At the r²SCAN level, HfNb₉ (space group P4/mmm) shows a volume of the conventional unit cell of 183.9 Å³ and a number of atoms in the cell of 10.
According to vdW-DF-cx, MgZr₂Au₃ (space group P4/mmm) has a cell volume (Z = 1) of 110.7 Å³.
According to PBEsol, MgW₄AlC₂ (space group P6̄m2) has a cell volume V (Z = 1) of 108.3 Å³.
At the PBE level, Ca₂LaFeO₆ (space group R3̄) shows a unit cell volume (hexagonal axes, Z = 3) of 405.5 Å³ and a volume per atom of 13.52 Å³.